Crystal & Symmetry & Theory & Result \\
\hline
AlNO$_{8}$SiY$_{4}$ & P2$_{1}$/c, monoclinic & r²SCAN & hull distance 15 meV per atom; cohesive energy E$_{c}$ 6.93 eV per atom; volumetric mass density 4.54 g/cm^3 \\
F$_{2}$HNa$_{3}$ & Immm, orthorhombic & r²SCAN & hull distance 6 meV per atom; cohesive energy E$_{c}$ 3.28 eV per atom; volumetric mass density 2.38 g/cm^3 \\
HI$_{2}$Rb$_{3}$ & P-3m1, trigonal & r²SCAN+rVV10 & hull distance 38 meV per atom; cohesive energy E$_{c}$ 2.48 eV per atom; volumetric mass density 3.44 g/cm^3; formation energy E$_{f}$ calculated with spin–orbit coupling (SOC) -1.186 eV per atom \\
intermetallic Rb$_{5}$InPb$_{8}$ & R-3m, rhombohedral & r²SCAN & hull distance 0.0 meV per atom; cohesive energy E$_{c}$ 2.37 eV per atom; volumetric mass density 6.48 g/cm^3; formation energy E$_{f}$ calculated with spin–orbit coupling (SOC) -0.347 eV per atom \\